Calculated properties

MACE-MPA-0 (machine-learned potential) run on Al4AsP3 (space group P-43m, #215) finished: cell volume = 170.3 Å³, number of formula units Z = 1
PBEsol run on HfZrCSe (space group P6_3mc, #186) finished: conventional cell volume = 125.7 Å³, number of formula units Z = 2
HSE06 run on CaRu2Ge2 (space group I4/mmm, #139) finished: volume of the conventional unit cell = 179.8 Å³, number of atoms in the cell = 10
PET-OMat-S (machine-learned potential) run on silver antimony sulfide (AgSbS2) (space group Pmmm, #47) finished: cell volume (Z = 1) = 100.8 Å³
HSE06 run on K2ZnSnSe4 (space group I-42m, #121) finished: unit cell volume (Z = 2) = 449.9 Å³
PBE run on WC-type molybdenum mononitride finished: unit cell volume = 20.39 Å³, number of formula units Z = 1
HSE06 run on Cd3Zn2Al (space group Cmmm) finished: volume of the unit cell = 237.0 Å³, number of formula units Z = 2
HSE06 run on ZrAl2 (space group P6/mmm) finished: unit cell volume = 53.57 Å³, number of atoms in the cell = 3
HSE06 run on T2-MgAl2C2 (space group P-3m1) finished: cell volume = 56.70 Å³, number of atoms in the cell = 5, volume per atom = 11.34 Å³
revTPSS run on iron pyroborate (Fe2B2O5) (space group P-1, #2) finished: conventional cell volume (Z = 2) = 180.2 Å³
PBEsol run on SrCdC2N4 (space group P2/m, #10) finished: volume of the unit cell = 118.5 Å³, number of formula units Z = 1, volume per atom = 14.82 Å³
MACE-MPA-0 (machine-learned potential) run on LiIrSe2 (space group P-3m1, #164) finished: volume of the conventional unit cell = 75.29 Å³, number of formula units Z = 1, volume per atom = 18.82 Å³
r2SCAN+rVV10 run on RaCdOTe (space group P6_3mc, #186) finished: volume of the conventional unit cell = 234.2 Å³, number of formula units Z = 2
r2SCAN+U+rVV10 run on CuFeGaGeO6 (space group Cm) finished: unit cell volume (20 atoms) = 215.4 Å³
PBEsol run on K2In3 (space group I4/mmm, #139) finished: volume of the unit cell = 696.9 Å³, number of atoms in the cell = 20, volume per atom = 34.85 Å³
r2SCAN+rVV10 run on C7H10B2O5 (space group P-1, #2) finished: unit-cell volume (Z = 2) = 432.0 Å³, volume per atom = 9.000 Å³